According to TM, Co10MoCrW2Ti2 in Imm2 (remark: another spin order may be lower) has a total spin moment per formula unit of 3.02 μB.

At the GGA-PBEsol level, Cr2O3 in R-3c (remark: not the ground state) shows a total spin moment per formula unit of 6.0 μB.

According to r²SCAN, LiMgScWN4 in Pc has a total spin moment per formula unit of 0.00 μB.

According to GGA-PBEsol, Pt2Ni3Co in P3m1 (remark: another spin order may be lower) has a total spin moment per formula unit of 4.24 μB.

According to HSEsol, In2BaTe4 in I422 has a total spin moment per formula unit of 0.00 μB.

According to GGA-PBEsol, Ni3Co6V2Ta in R-3m (remark: another spin order may be lower) has a total spin moment per formula unit of 2.12 μB.

According to r²SCAN, Y5Re2O12 in C2/m (remark: the magnetic order is undecided) has a total spin moment per formula unit of 0.00 μB.

At the vdW-DF-cx+SOC level, PuS in Pm-3m (remark: another spin order may be lower) shows a total spin moment per formula unit of 5.38 μB.

According to r²SCAN, TiW7 in P4/mmm has a total spin moment per formula unit of 0.00 μB.

At the r²SCAN level, CaAlF6 in Fm-3m shows a total spin moment per formula unit of 1.00 μB.

At the r²SCAN level, AlCa3P3 in P63/m shows a total spin moment per formula unit of 0.00 μB.

According to AM05, InPtMn in P63/mmc has a total spin moment per formula unit of 3.95 μB.

According to r²SCAN, NaMo2O4 in P-1 has a total spin moment per formula unit of 0.00 μB.

At the r²SCAN+rVV10 level, CoSbSe in Pmn21 shows a total spin moment per formula unit of 0.00 μB.

According to r²SCAN+U+rVV10, CuAg6Cl8 in P-1 has a total spin moment per formula unit of 0.00 μB.

At the r²SCAN+rVV10 level, K7P3 in P21/m shows a total spin moment per formula unit of 0.00 μB.

At the r²SCAN level, V3GaCoSe8 in R3m shows a total spin moment per formula unit of 0.00 μB.

At the r²SCAN level, KCs5AsI3 in P4/nmm shows a total spin moment per formula unit of 0.00 μB.

According to GGA-PBEsol, ThC2 in P3121 has a total spin moment per formula unit of 0.00 μB.

According to r²SCAN, Al11Ti5 in P4mm has a total spin moment per formula unit of 0.00 μB.

According to r²SCAN, YB2C2 in P4/mbm has a total spin moment per formula unit of 0.00 μB.

At the r²SCAN+rVV10 level, CoScO3 in R3c shows a total spin moment per formula unit of 0.00 μB.

At the r²SCAN+rVV10 level, Au3La2Sb in Pmm2 shows a total spin moment per formula unit of 0.00 μB.

According to PBE+D3, WCoBa2O6 in Fm-3m (remark: in its own antiferromagnetic order) has a total spin moment per formula unit of 0.00 μB.